Simulation summary

Task: estimate the r2SCAN meta-GGA result for scandium orthoniobate (ScNbO₄) (P-1).
Answer: volume of the unit cell 131.9 Å³, number of formula units Z 2 and volume per atom 10.99 Å³

Q: What does r2SCAN meta-GGA give for HfPdAl (Pnma)?
A: The volume of the unit cell is 208.1 Å³, the number of formula units Z is 4 and the volume per atom is 17.34 Å³.

Q: What does optPBE-vdW give for CsRbCu₄V₂S₈ (Pm)?
A: The volume of the unit cell is 383.9 Å³ and the number of formula units Z is 1.

Task: estimate the vdW-DF2 result for Ge₂BiGaTe₅ (Cm).
Answer: volume of the unit cell (Z = 2) 670.5 Å³ and volume per atom 37.25 Å³

Q: What does r2SCAN meta-GGA give for Sc₃SeS₂ (Immm)?
A: The volume of the unit cell (12 atoms) is 223.1 Å³.

Q: What does HSE06 hybrid DFT give for La₂PTe (Pmmn)?
A: The volume of the unit cell is 244.7 Å³ and the number of formula units Z is 2.

Q: What does r2SCAN+rVV10 give for TaZnAl₂ (I-4m2)?
A: The volume of the unit cell (8 atoms) is 123.1 Å³.

Task: estimate the r2SCAN meta-GGA result for Th₂USb₂As₃ (P4/nmm).
Answer: volume of the unit cell (Z = 2) 426.2 Å³ and volume per atom 26.64 Å³

Q: What does vdW-DF3-opt2 give for lead monoselenide (PbSe) (Cmcm)?
A: The volume of the unit cell is 228.3 Å³, the number of atoms in the cell is 8 and the volume per atom is 28.54 Å³.

Task: estimate the DFT-LDA result for CrB-type nickel monoboride.
Answer: volume of the unit cell (Z = 4) 61.31 Å³

Q: What does GGA-PBEsol give for Hf₂NiGa₃ (R-3m)?
A: The volume of the unit cell (hexagonal axes, Z = 3) is 278.5 Å³ and the volume per atom is 15.47 Å³.

Task: estimate the r2SCAN meta-GGA result for Hf₂NH₂ (P-3m1).
Answer: volume of the unit cell (5 atoms) 48.70 Å³